Computed values

With r²SCAN, we obtain for Sr2HgIrO6 (R-3, rhombohedral) an energy offset ΔE to the next same-spin valence band of 0.09 eV.
With r²SCAN, we obtain for Pd4Cu3In2 (C2/m, monoclinic) a color coordinate L* of 83, a CIELAB a* of 0.00, a CIELAB yellow-blue coordinate b* of 9 and a C*ab of 9.
With r²SCAN, we obtain for Hf2Pd4Au3 (C2/m, monoclinic) a V/N of 16.6 Å³ per atom.
With r²SCAN+U, we obtain for SrLaCoFeO6 (Cm, monoclinic) an average QTAIM atomic volume of Sr of 14.8 Å³, an average QTAIM atomic volume of La of 17.2 Å³, an average QTAIM atomic volume of Co of 6.8 Å³, an average QTAIM atomic volume of Fe of 6.9 Å³ and an average QTAIM atomic volume of O of 11.4 Å³.